HSE06+D3 predicts that C<sub>4</sub>H<sub>5</sub>NO<sub>4</sub>S [P-1] (biaxially strained by +1.5% in the (001) plane) has a distance from N to its farthest first-shell neighbor of 1.045 Å.